Sr3N2 in C2/m by PET-OMat-S (machine-learned potential) -> V/N 22.4 A^3/atom
Tl2SnAs2S6 in P-3, electrons by r2SCAN + spin-orbit coupling -> S at carrier concentration 1e+18 cm⁻³ and T = 300 K -370 uV/K, S at carrier concentration 1e+19 cm⁻³ and T = 300 K -184 uV/K, S at carrier concentration 1e+20 cm⁻³ and T = 300 K -55 uV/K, S at carrier concentration 1e+21 cm⁻³ and T = 300 K -28 uV/K
CaAu2SnSe4 in I222 by r2SCAN -> refractive index for light polarized along the a axis 2.904, index of refraction for b-polarized light 2.466, refractive index for light polarized along the c axis 2.669
cubic cobalt sulfide (Co3S4) in #227 by r2SCAN and HSE06 -> ion-clamped dielectric constant 11.5, ε_ionic 1.17, optical refractive index 3.39, n_max − n_min 0.000, below-bandgap Fresnel reflectance 0.296, optical polarizability 19.6 Å³ per formula unit